First-principles data

Compound, Space group, Method, Remark, Result
33R-SiC, -, r2SCAN, -, unit cell volume (hexagonal axes) 681.9 Å³; number of formula units Z 33
LaPS4, "P21/m, No. 11", r2SCAN+rVV10, -, unit cell volume (12 atoms) 301.0 Å³; volume per atom 25.08 Å³
RbKAs2F12, "P-1, No. 2", r2SCAN, -, unit cell volume (16 atoms) 231.1 Å³
α-MnMoO4, C2/m, r2SCAN+U+rVV10, -, unit cell volume 681.1 Å³; number of formula units Z 8
TiGeSi, Fdd2, PET-OMAD-S (machine-learned potential), -, unit cell volume 350.9 Å³; number of formula units Z 8
TiTa2W3N6, "P3m1, No. 156", r2SCAN, -, unit cell volume (12 atoms) 123.6 Å³
La4Co3AlO12, "R-3c, No. 167", r2SCAN+U, -, unit cell volume (hexagonal axes) 1328 Å³; number of atoms in the cell 120; volume per atom 11.07 Å³
WNb4, C2/m, r2SCAN, -, unit cell volume (Z = 2) 174.7 Å³
YAlCl6, P312, r2SCAN+rVV10, -, unit cell volume (Z = 1) 210.2 Å³; volume per atom 26.27 Å³
BaMnNiP2, "I-4m2, No. 119", vdW-DF2, -, unit cell volume 198.9 Å³; number of formula units Z 2
Fe7Sn7F34, C2/m, PBEsol, not the ground state, unit cell volume 1350 Å³; number of formula units Z 2
Cd4Sn3S2Te5, Cm, PBEsol, -, unit cell volume 837.5 Å³; number of formula units Z 2
TiTaRuAl, P4mm, PET-OMat-S (machine-learned potential), -, unit cell volume 64.02 Å³; number of atoms in the cell 4
AlB2-type YB2, -, LDA, -, unit cell volume 34.70 Å³; number of formula units Z 1; volume per atom 11.57 Å³
TiNiAl2, "Cmcm, No. 63", HSE06, -, unit cell volume (16 atoms) 227.9 Å³
MnS6F2, "C2/m, No. 12", r2SCAN+rVV10, -, unit cell volume 332.8 Å³; number of formula units Z 2